Simulation summary

formula	space group	functional	remark	magnetic moment per formula unit [μB]
Sn4Au2Pt	C2/m, monoclinic	r2SCAN+rVV10	-	0.00
double perovskite IrCaBa2O6	-	DFT-PBEsol	not the ground state	2.09
MoPrO4	C2/c, monoclinic	DFT-r2SCAN	4f moments left out; the magnetic order is undecided	0.00
Ni4N	Pm-3m	DFT (LDA)	-	1.07
HfPo2	P63mc	r2SCAN+D4	-	0.00
AgNbLa2	P21/c, monoclinic	DFT-r2SCAN	-	0.10
Ti6KO12	C2/m, monoclinic	DFT-r2SCAN	the magnetic order is undecided	0.94
Ni2ScLi3	Fd-3m, cubic	DFT-r2SCAN	-	0.00